Simulation summary

Compound & Symmetry & Case & Method & Remark & Result \\
\hline
GaSe0.896S0.104 & P63/mmc & random alloy & HSE06 hybrid DFT & - & gaps to the conduction edge at other points (M) 1.99 eV; gaps to the conduction edge at other points (K) 2.18 eV \\
Zr0.75Hf0.25Se3 & P2_1/m & substitutionally disordered alloy & HSE06 hybrid DFT & - & gaps to the conduction edge at other points (zone-boundary point k = (0.5, 0, −0.5)) 1.09 eV; gaps to the conduction edge at other points (zone-boundary point k = (0, 0, 0.5)) 1.31 eV \\
Sr2Mg0.75Ca0.25WO6 & I4/m & random alloy & HSE06 hybrid DFT & The cell didn't keep the structure that is given, since the atoms of one kind of site moved 0.30 Å together, so its values are those of a distorted form & gaps to the conduction edge at other points (near k = (0.32, 0.34, 0)) 4.61 eV; gaps to the conduction edge at other points (near k = (0.17, 0.17, 0)) 4.71 eV; gaps to the conduction edge at other points (Γ) 4.75 eV \\